* Tl2SiS3 [#2], Tl on the S site, 2i site at (0.13, 0.51, 0.23): r²SCAN+rVV10 with HSE06 band edges (remark: further charges may be stable) transition level ε(+2/+3) measured from the VBM 0.72 eV, transition level ε(+2/+3) measured down from the CBM 1.92 eV, transition level ε(+1/+2) measured from the VBM 0.76 eV, transition level ε(+1/+2) measured down from the CBM 1.88 eV, transition level ε(0/+1) measured from the VBM 1.87 eV, transition level ε(0/+1) measured down from the CBM 0.77 eV
* Rb2NpF8 [#139]: r²SCAN+U per-atom electron population of the occupied Rb(4p) states 6.0, mean energy of the filled rubidium 4p states measured from the valence band edge -7.18 eV, per-atom electron population of the occupied Np(6d) states 1.3, mean energy of the filled neptunium 6d states measured from the valence band edge -3.64 eV, per-atom electron population of the occupied Np(5f) states 3.2, mean energy of the filled neptunium 5f states measured from the valence band edge -2.11 eV
* WMoS4 [#35], vacancy on the Mo sublattice: r²SCAN+rVV10 with HSE06 band edges (remark: further charges may be stable) zero-phonon line energy E_ZPL for capture of a hole by the defect with charge -2 0.89 eV, relaxation energy E_rel (hole capture, initial charge -2) 0.05 eV, PL band maximum ħω_max for radiative capture of a VBM hole in charge state -2 0.84 eV, FWHM at room temperature of the luminescence from hole capture by a centre of charge -2 0.12 eV
* La3Rh2Ag2Ge4 [#71]: r2SCAN meta-GGA La 5d partial density of states at the Fermi level per eV per La atom 1.00, La 4f partial density of states at the Fermi level per eV per La atom 0.094, Rh 4d partial density of states at the Fermi level per eV per Rh atom 0.50, Ag 4d partial density of states at the Fermi level per eV per Ag atom 0.068, Ge 4s partial density of states at the Fermi level per eV per Ge atom 0.034, Ge 4p partial density of states at the Fermi level per eV per Ge atom 0.34
* Ir2FeSi [#63]: r2SCAN meta-GGA absolute local spin moment on Ir including SOC 0.33 μB, absolute local spin moment on Fe including SOC 3.33 μB, total spin magnetic moment with spin-orbit coupling 3.93 μB per formula unit
* titanite-type CaAlSiO4F, valence-band holes: r²SCAN+SOC maximum PF/τ at room temperature 8.9 ×10¹⁰ W/(m K² s), maximum PF/τ at 600 K 18 ×10¹⁰ W/(m K² s), maximum PF/τ at 900 K 22 ×10¹⁰ W/(m K² s)
* ReNClF5 [#11]: r²SCAN+rVV10 C44 4.1 GPa, C55 20.9 GPa, C66 3.6 GPa, C15 11.4 GPa, C25 -0.3 GPa, C35 19.9 GPa
* SrAl2S4 [#70], interstitial Al, in the growth environment that most promotes this defect: r²SCAN with HSE06 band edges formation energy with the Fermi level at midgap 2.07 eV
* La4Sc [#166], pressure: 0.5 GPa: r²SCAN+SOC density of states within about 0.2 eV of the Fermi energy 1.487 states/eV per atom
* VFe3Co2 [#12]: r2SCAN meta-GGA unscreened plasma frequency 3.12 eV, Fermi velocity vF (rms) 2.80 ×10⁵ m/s, ρλ 15.2 ×10⁻¹⁶ Ω m², lowest free-carrier plasma energy 2.64 eV, ωp,max 3.49 eV, product of resistivity and electron mean free path along the most favourable axis 12.0 ×10⁻¹⁶ Ω m²
* amorphous 76.3SnO2·16.1GeO2·7.5Ga2O3: r²SCAN+rVV10 (remark: a learned potential made the glass) Cahill-Pohl minimum thermal conductivity at room temperature 0.95 W/(m·K), glass-limit thermal conductivity from Cahill's formula for T ≫ ΘD 1.1 W/(m·K), longitudinal elastic wave speed 5.09 km s⁻¹, shear wave speed 2.71 km s⁻¹
* BaGaSi [P-6m2]: r2SCAN meta-GGA mean atomic volume 26.7 Å^3/atom
* Sr3ZnNiO6 [#167]: r²SCAN+U shifted to the HSE06 gap n∞ 2.14, electronic part of the relative permittivity (εel) 4.59, 589 nm refractive index 2.26, static electronic birefringence 0.092, birefringence at 589 nm 0.116, Abbe value 11
* Ni6PdCu5 [#71]: r2SCAN meta-GGA minimum nickel–copper bond distance d_min 2.46 Å, first-neighbor distance r(Cu–Cu) 2.47 Å, minimum palladium–copper bond distance d_min 2.54 Å
* Ni2Ge [#194], +1.6% strain along [11-20], no Poisson relaxation: DFT-LDA density of states within about 0.2 eV of the Fermi energy 0.630 states/eV per atom
* CaZn2Ga4 [#12]: r2SCAN meta-GGA unscreened plasma frequency 5.07 eV, Fermi velocity vF (rms) 9.91 ×10⁵ m/s, ρλ 20.1 ×10⁻¹⁶ Ω m², lowest free-carrier plasma energy 3.32 eV, ωp,max 6.65 eV, product of resistivity and electron mean free path along the most favourable axis 12.1 ×10⁻¹⁶ Ω m²